Simulation summary

SrCaBr₂ [R3̄m] | PET-OMat-S (machine-learned potential) | lowest ω_opt(Γ) (< 0 if imaginary) 31.09 1/cm
SnGeSe₄ [Cmmm] | LDA | lowest ω_opt(Γ) (< 0 if imaginary) -83.02 1/cm
ZrPdGe [P6̄2m] | MACE-MPA-0 (machine-learned potential) | lowest ω_opt(Γ) (< 0 if imaginary) 86.78 1/cm
SeF₄ [P2₁], at p = 1 GPa | rVV10 | lowest ω_opt(Γ) (< 0 if imaginary) 28.87 1/cm
Pb₂Ge₂STe₃ [R3m] | r²SCAN | lowest ω_opt(Γ) (< 0 if imaginary) 26.87 1/cm
HfNb₂N [P4/nmm] | PET-MAD-S 1.6 (machine-learned potential) | lowest ω_opt(Γ) (< 0 if imaginary) 65.60 1/cm
Y₂AsO₂ [I4/mmm] | HSE06 | lowest ω_opt(Γ) (< 0 if imaginary) 65.86 1/cm
MoW3 [Immm], -2% biaxial strain in the (010) plane | r²SCAN | lowest ω_opt(Γ) (< 0 if imaginary) 144.4 1/cm
NiAg₅ [Cmmm], ε_biax = +0.75% in the (001) plane | PBEsol | lowest ω_opt(Γ) (< 0 if imaginary) 95.30 1/cm
Al₃BNP₃ [Cm], at p = 4 GPa | r²SCAN | lowest ω_opt(Γ) (< 0 if imaginary) 113.6 1/cm
KLiMgS2 [I-4m2] | PBEsol | lowest ω_opt(Γ) (< 0 if imaginary) 63.05 1/cm | mean electronic dielectric constant ε_∞ 3.836 | zero-frequency electronic refractive index (directional average) 1.958 | signed birefringence (n_ε − n_ω) -0.079
TiNiGe [P-6m2] | r²SCAN | lowest ω_opt(Γ) (< 0 if imaginary) 117.6 1/cm
RhCuAl2 [Fm-3m] | PBEsol | lowest ω_opt(Γ) (< 0 if imaginary) 134.8 1/cm | λ_e-ph 0.535 | 300 K electron mean free path 9.146 nm
SrCaPt3Zn [R3m], at 15 GPa | PBEsol | lowest ω_opt(Γ) (< 0 if imaginary) 81.75 1/cm
BiSbSSe₂ [P3m1], in the unit cell of InSbSSe₂ | LDA | lowest ω_opt(Γ) (< 0 if imaginary) 58.15 1/cm
Na2LaScSeS3 [Pm] | PBEsol | lowest ω_opt(Γ) (< 0 if imaginary) 65.77 1/cm | mean electronic dielectric constant ε_∞ 6.062 | zero-frequency electronic refractive index (directional average) 2.462